| Compound | Space group | Theory | Spectral position of the reflectivity minimum [nm] | Reflectivity at the dip wavelength [%] |
|---|---|---|---|---|
| tetragonal ordered Hf₁.₅Zr₀.₅Pd | P4mm, tetragonal | r²SCAN | 420 | 53 |